{"compound": "zinc-blende GaSb", "system": "P = 3 GPa", "expt.": "GaSb (F-43m) at ambient pressure: hole mass 0.39 m_e (300 K)", "method": "WC", "hole mass (harmonic mean over directions) [m_e]": 0.049}
{"compound": "diamond (C), doped with 10^18.5 cm⁻³ B, grown at 1100 °C", "method": "VASP (PBEsol with hybrid band edges)", "remark": "in holes, at the solubility limit", "log10 of the doping limit per cm³": 15.86}